Simulation summary

crystal  space group  theory  magnetic moment per formula unit [μB]
La3Mg7Ir4  C2/m  r2SCAN meta-GGA  0.00
Li4Sn  R-3m  GGA-PBEsol  0.00
tetragonal Ti5RhZn4  P4/mmm, tetragonal  r2SCAN meta-GGA  0.00
hexagonal RaOsO3  P63/mmc, hexagonal  r2SCAN meta-GGA  0.00